{"formula": "cubic Fe4Al3Ge", "sg": "Im-3m", "xc": "DFT-PBEsol", "FeAl–FeGe mixing energy (Pm-3m endmembers as reference) [meV/atom]": -45.99, "polycrystalline Poisson's ratio ν (Hill average)": 0.256, "longitudinal acoustic velocity (polycrystalline average) [km s⁻¹]": 7.237, "transverse elastic wave velocity in the polycrystal [km s⁻¹]": 4.144, "elastic Debye temperature θ_D [K]": 609.1}